Calculated properties

With r2SCAN+rVV10, we obtain for Th3Bi4 (I-43d) a unit cell volume of 889.0 Å³ and a number of atoms in the cell of 28.

Calculations on Ba2HFBr2 (P-4m2) with vdW-DF2 yield a volume of the conventional unit cell of 162.9 Å³ and a number of atoms in the cell of 6.

With r2SCAN, we obtain for CaAlOsO6 (P-31c) a conventional cell volume (Z = 2) of 216.9 Å³ and a volume per atom of 12.05 Å³.

With r2SCAN+rVV10, we obtain for nickel phosphorus trisulfide (C2/m) a cell volume (20 atoms) of 370.2 Å³.

Calculations on Zn3V2O8 (Cmce) with PET-OMAD-S (machine-learned potential) yield a cell volume (Z = 4) of 575.4 Å³.

With EAM (force field), we obtain for Ti6MoWCo4 (I4/mmm) a unit cell volume (24 atoms) of 363.3 Å³ and a volume per atom of 15.14 Å³.

Calculations on MgCo4Zn3 (P4/mmm) with r2SCAN yield a volume of the conventional unit cell of 100.6 Å³ and a number of atoms in the cell of 8.

Calculations on NbMoRu3Co3 (Pm) with PBE yield a volume of the unit cell (Z = 1) of 105.5 Å³.

Calculations on In5P4As (Imm2) with PBE yield a unit cell volume (20 atoms) of 540.9 Å³.

With LDA, we obtain for boron nitride (P-6m2) a unit-cell volume of 34.00 Å³ and a number of atoms in the cell of 4.

With MACE-MPA-0 (machine-learned potential), we obtain for SrAuSi3 (I4mm) a unit cell volume (Z = 2) of 198.3 Å³ and a volume per atom of 19.83 Å³.

Calculations on In2SnO5 (Pnma) with PBEsol yield a cell volume of 452.0 Å³, a number of formula units Z of 4 and a volume per atom of 14.12 Å³.

Calculations on CaWN3 (C2/m) with r2SCAN yield a volume of the conventional unit cell of 278.6 Å³, a number of atoms in the cell of 20 and a volume per atom of 13.93 Å³.

With r2SCAN, we obtain for Na5Au3O2 (P4/mmm) a unit cell volume (Z = 1) of 184.5 Å³.

With PBE, we obtain for LaInGe (P-6m2) a volume of the unit cell of 79.53 Å³ and a number of formula units Z of 1.

With MACE-MPA-0 (machine-learned potential), we obtain for RhCo6Pt (P-6m2) a cell volume of 96.28 Å³, a number of atoms in the cell of 8 and a volume per atom of 12.04 Å³.

Calculations on RaBiO2Cl (Cmcm) with r2SCAN+rVV10 yield a unit cell volume of 455.2 Å³ and a number of formula units Z of 4.

Calculations on LiGe2Te3 (Pnma) with r2SCAN+rVV10 yield a unit-cell volume of 640.8 Å³ and a number of atoms in the cell of 24.

With r2SCAN+rVV10, we obtain for NbSnSSe3 (Cm) a unit cell volume (12 atoms) of 292.5 Å³.

Calculations on Ba2PtH4 (I4/mmm) with PBEsol yield a volume of the unit cell of 232.9 Å³ and a number of atoms in the cell of 14.

With r2SCAN, we obtain for MnScZrF9 (P3m1) a volume of the unit cell (Z = 1) of 205.7 Å³.

Calculations on cubic perovskite sodium tantalate with SevenNet-l3i5 (machine-learned potential) yield a unit cell volume (5 atoms) of 63.19 Å³.

With PET-MAD-S 1.6 (machine-learned potential), we obtain for ScZnBi (I4/mmm) a conventional cell volume (Z = 4) of 276.9 Å³ and a volume per atom of 23.08 Å³.

Calculations on W3Ru3Cd (Cm) with r2SCAN yield a cell volume V of 2176 Å³, a number of atoms in the cell of 140 and a volume per atom of 15.54 Å³.